Computed values

We ran r2SCAN+rVV10 on Pu2CrCs2Se6 in #12 and found that its transport spin polarization is 100 %.
We ran r2SCAN+rVV10 on C7H4Cl2O in #14 and found that its ΔHf is -0.14 eV/atom.